{"compound": "AgFeS2", "space_group": "I-42d", "method": "r²SCAN", "cV(298 K) [J g⁻¹ K⁻¹]": 0.400}
{"compound": "CaAl2Si2-type BaMg₂As₂", "method": "r²SCAN+rVV10", "cV(298 K) [J g⁻¹ K⁻¹]": 0.349}
{"compound": "CdZn2O3", "space_group": "Cc", "method": "r²SCAN", "cV(298 K) [J g⁻¹ K⁻¹]": 0.420}
{"compound": "Sr₁₀MgRu₄O₂₀", "space_group": "I4/m, No. 87", "method": "r²SCAN", "cV(298 K) [J g⁻¹ K⁻¹]": 0.441}
{"compound": "FeSO₃", "space_group": "R-3, No. 148", "method": "r²SCAN+U", "cV(298 K) [J g⁻¹ K⁻¹]": 0.657}
{"compound": "Cu2InAlSe3S", "space_group": "P1", "method": "r²SCAN", "cV(298 K) [J g⁻¹ K⁻¹]": 0.344}
{"compound": "MgBe2P2", "space_group": "P-3m1", "method": "r²SCAN", "cV(298 K) [J g⁻¹ K⁻¹]": 0.954}
{"compound": "NaLiSe", "space_group": "Pnma, No. 62", "method": "r²SCAN", "cV(298 K) [J g⁻¹ K⁻¹]": 0.629}
{"compound": "Ca₃MgTe₄", "space_group": "P4/mmm, No. 123", "method": "r²SCAN+rVV10", "cV(298 K) [J g⁻¹ K⁻¹]": 0.294}
{"compound": "CdGeAsP", "space_group": "I212121", "method": "r²SCAN", "cV(298 K) [J g⁻¹ K⁻¹]": 0.315}
{"compound": "LaCuMnSe₃", "space_group": "P2₁/m, No. 11", "method": "r²SCAN", "cV(298 K) [J g⁻¹ K⁻¹]": 0.293}
{"compound": "Mg₂SiSe₄", "space_group": "Pnma, No. 62", "method": "r²SCAN", "cV(298 K) [J g⁻¹ K⁻¹]": 0.407}
{"compound": "SmPO4", "space_group": "P6422", "method": "r²SCAN", "cV(298 K) [J g⁻¹ K⁻¹]": 0.409}
{"compound": "SrY₂Se₄", "space_group": "Cmcm, No. 63", "method": "r²SCAN+rVV10", "cV(298 K) [J g⁻¹ K⁻¹]": 0.289}
{"compound": "chalcopyrite CuGaS₂", "method": "r²SCAN", "cV(298 K) [J g⁻¹ K⁻¹]": 0.453}
{"compound": "Cs2LiAsO4", "space_group": "Cmc21", "method": "r²SCAN", "cV(298 K) [J g⁻¹ K⁻¹]": 0.385}
{"compound": "RbYO₂", "space_group": "R-3m, No. 166", "method": "r²SCAN", "cV(298 K) [J g⁻¹ K⁻¹]": 0.420}
{"compound": "BP₃N₆", "space_group": "P2₁/c, No. 14", "method": "r²SCAN", "cV(298 K) [J g⁻¹ K⁻¹]": 0.644}
{"compound": "BaCdAs₂O₇", "space_group": "P-1, No. 2", "method": "r²SCAN", "cV(298 K) [J g⁻¹ K⁻¹]": 0.405}
{"compound": "YAlSe3", "space_group": "Cmc21", "method": "r²SCAN+rVV10", "cV(298 K) [J g⁻¹ K⁻¹]": 0.329}
{"compound": "ordered Cd₀.₅Zn₀.₅S", "space_group": "P-4m2, No. 115", "method": "r²SCAN", "cV(298 K) [J g⁻¹ K⁻¹]": 0.378}
{"compound": "Nd₂WO₆", "space_group": "P2₁2₁2₁, No. 19", "method": "r²SCAN", "cV(298 K) [J g⁻¹ K⁻¹]": 0.307}
{"compound": "Bi2In4S9", "space_group": "P21/m", "method": "r²SCAN+rVV10", "cV(298 K) [J g⁻¹ K⁻¹]": 0.297}
{"compound": "NaLa(CO₃)₂", "space_group": "Pmc2₁, No. 26", "method": "r²SCAN", "cV(298 K) [J g⁻¹ K⁻¹]": 0.572}